Formula, Space group, Functional, Maximum spin magnetic moment on a single atom [μB]
Mg5PrY2, "I4/mmm, tetragonal", PBEsol, 2.099